Formula & Space group & Case & Method & Median mean free path of heat carriers [nm] & Median group velocity of heat-carrying phonons [km s⁻¹] & Median relaxation time of heat-carrying phonons [ps] \\
\hline
BaYCuFeO5 & P4mm & at 300 K & r2SCAN+U & 17 & 2.9 & 7.1 \\
La$_{4}$O$_{4}$SeS$_{2}$ & Amm2 & at a temperature of 300 K & r²SCAN & 35 & 2.5 & 14 \\
Ge2O3F2 & P-1 & at 600 K & r²SCAN & 12 & 3.7 & 2.9 \\
KPr(SeO$_{4}$)$_{2}$ & P2$_{1}$/c & at a temperature of 300 K & r²SCAN & 13 & 2.1 & 5.1 \\
wurtzite ZnSe & P63mc & at 300 K & r²SCAN & 100 & 2.2 & 39 \\
BaAlGeH & P3m1 & at 300 K & r²SCAN & 46 & 2.2 & 21 \\
Ag$_{4}$GeP$_{10}$ & R3m & at a temperature of 300 K & r²SCAN & 51 & 2.4 & 14 \\
RbHoS$_{2}$ & R$\bar{3}$m & at a temperature of 300 K & r2SCAN+rVV10 & 29 & 2.0 & 14 \\